Calculated properties

FeRhPt4 (Amm2) | PET-OMat-S (machine-learned potential) | volume: 15 Å³/atom
CoAs2O6(10-11) slab (P-31m), outermost layer O, subsurface O and As | r2SCAN+U | moment within spheres of topmost atoms (Co): 2.62 μB
Nb6GaC4 (P63/mmc) | r²SCAN | density: 7.73 g/cm³ | energy above competing phases: 27 meV/atom | cohesive energy: 7.17 eV/atom | states at Fermi level: 0.50 per eV per atom
niobium trialuminide (P63/mmc) | vdW-DF3-opt2 | density of states within about 0.2 eV of the Fermi level: 0.540 states/eV per atom
Ba2LuO3Cl (P4/nmm) | PBEsol | formation energy: -3.1 eV/atom
CaCo2(P2O7)2 (P1) | HSE06 | calculated band gap: 2.5 eV
AgInW2O8 (P2/c), Sr on Ag's site | HSE06 (remark: further charges may be stable) | transition level above valence band (+1/0): 2.86 eV | transition level below conduction band (+1/0): 0.66 eV
HfTi2C (Cmmm), on the lattice of HfTi2O | LDA | density of states within about 0.2 eV of the Fermi level: 0.831 states/eV per atom | mean Fermi velocity: 2.987 10⁵ m/s
MoTe2O7 (P21/c) | HSE06 | calculated band gap: 4.0 eV
Pb3Bi2F12 (P1) | r²SCAN | volume: 16 Å³/atom
BiCu2GaSe4 (I-42m) | r2SCAN and r2SCAN+rVV10 | refractive indices for light polarised (across c): 3.335 | refractive indices for light polarised (along c): 3.126
Ag2BeSnS4 (I-4) | r²SCAN | bulk modulus: 66 GPa
Nb4Fe2C (Fd-3m) | r²SCAN | mean Bader charge (Nb): 0.83 e | mean Bader charge (Fe): -0.69 e | mean Bader charge (C): -1.95 e
C5H15NO6P2 (P-1) | HSE06 | calculated band gap: 8.0 eV
HfSiTe (P4/nmm) | r²SCAN | calculated band gap: 0.0 eV
Pt4Zn3Al(101) slab (I4/mmm), outermost layer a half-occupied layer of Zn, subsurface Pt, Zn, Pt and Al | r²SCAN | tensile surface stress averaged over directions: 2.7 N/m